First-principles data

At the PET-OMat-S (machine-learned potential) level, calcite-type VBO3 (space group R-3c) shows a volume of the conventional unit cell (hexagonal axes, Z = 6) of 282.0 Å³.